- ZnInGaTeSe3 (P1): hybrid DFT (HSE06) theoretical energy band gap 1.99 eV
- intermetallic Sc2IrCu (Fm-3m, cubic): DFT (r2SCAN) (remark: metallic, and in good metals electrons carry most of the heat) electronic thermal conductivity LσT at 300 K (Wiedemann–Franz) 55 W/(m·K), B/G 2.83, longitudinal sound velocity 4.82 km s⁻¹, sound velocity vT (shear mode) 2.37 km s⁻¹, mean sound speed 2.66 km s⁻¹, Debye characteristic temperature 309 K, minimum phonon thermal conductivity 0.81 W/(m·K)
- RbTl2NpF8 (I-4m2): hybrid DFT (HSE06) theoretical energy band gap 2.26 eV
- intermetallic YAu3 (P63/mmc, hexagonal): DFT (r2SCAN) interband contribution to ε2 at 3 eV 6.0, interband contribution to ε2 at 5 eV 8.3
- Sb2Te3(40-1) surface (C2/m, monoclinic): r²SCAN+rVV10 surface formation energy 0.30 J/m2
- Cl6RbSb (C2/c, monoclinic): r²SCAN+rVV10 per-atom electron population of the occupied Rb(4p) states 6.0, centroid of the occupied Rb 4p PDOS (E_VBM = 0) -8.45 eV, per-atom electron population of the occupied Sb(5s) states 1.3, centroid of the occupied Sb 5s PDOS (E_VBM = 0) -10.02 eV, per-atom electron population of the occupied Sb(5p) states 2.2, per-atom electron population of the occupied Cl(3p) states 5.4
- cesium sodium lithium chloride CsNa2LiCl4 (Cmcm, orthorhombic): r²SCAN+rVV10 energy above hull (E_hull) 20 meV/atom, cohesive energy Ec 3.41 eV atom⁻¹, D_calc 2.70 g cm⁻³
- F-43m ZnS(100) on R-3m CdCN2(01-12): r²SCAN+rVV10 with HSE06 band edges Ev(ZnS) - Ev(CdCN2) 0.265 eV, Ec(ZnS) - Ec(CdCN2) 0.0715 eV
- manganese carbide Mn4C (Pm-3m, cubic): DFT (r2SCAN) D_calc 6.02 g cm⁻³, E_hull (compound itself excluded from the hull) -29 meV/atom, cohesive energy Ec 4.18 eV atom⁻¹, DOS at the Fermi level 0.42 per eV per atom
- intermetallic Fe2CuAl3 (P4/mmm, tetragonal), uniaxial strain ∥ [110]: -0.75%: DFT (PBEsol) lowest Γ-point phonon frequency excluding acoustic modes (imaginary reported as negative) 149.1 cm^-1
- amorphous Ge39Sb31Te30: r²SCAN with HSE06's shift (remark: a learned potential made the glass; this method failed a lab check: Tauc gap, between like materials) theoretical E_Tauc 0.251 eV
- Tm2MgSe4 (Fd-3m): r²SCAN+rVV10 (remark: 4f levels left out) pressure coefficient of the band gap dE_g/dP -26.0 meV/GPa, theoretical V(dE_g/dV) 1.59 eV, theoretical change in the smallest direct energy gap per unit volumetric strain 1.59 eV, B 61.3 GPa